crystal	symmetry	method	remark	magnetic moment [μB per formula unit]
Cr1 O4 Sc1	I41/amd, #141	r²SCAN	-	1.00
Co1 Fe7	Fm-3m, #225	PBEsol	doubtful; another spin order may be lower	2.52
C3 Ti1 Zr2	P-3m1, #164	r²SCAN	-	0.00
In2 Zr1	I41/amd, #141	r²SCAN	-	0.00
CaP2Br2	P21	r2SCAN+rVV10	-	0.00
C4 U1 Zr3	I4/mmm, #139	r²SCAN	-	0.00
Cu2 Hf1 Ru1 S5	P63/mmc, #194	r2SCAN+rVV10	-	0.00
β-GaSe	P63/mmc, #194	r²SCAN	-	0.00
Ir1 O12 Y6	R-3, #148	r²SCAN	-	0.00
Ge1 Ni2	P4/nmm, #129	revTPSS	-	0.00
F2 Ga3 H4 K6 Mn1 O12	P1, #1	r²SCAN	-	0.00
Ga2 Ru4 Sn1 Zn1	P4/mmm, #123	r2SCAN+rVV10	the magnetic order is undecided	0.87